When the 119Sn Mössbauer spectrum of Mn<sub>3</sub>FeSn<sub>2</sub>(PO<sub>4</sub>)<sub>6</sub> (space group P1, triclinic) is calculated with r2SCAN meta-GGA, the mean isomer shift against CaSnO3 or SnO2 is 0.01 mm/s.
We ran r2SCAN meta-GGA on CuAu4Zn4 (space group I4/mmm) and found that its unscreened plasma energy of free electrons is 8.30 eV, its least unscreened plasma energy over polarisations is 8.23 eV, its plasmonic quality −ε1/ε2 at 633 nm is 1.5, its sunlight absorbed by an opaque piece is 18 %, its daylight through a 10 nm film is 32 % and its width of hyperbolic range is 0.00 eV.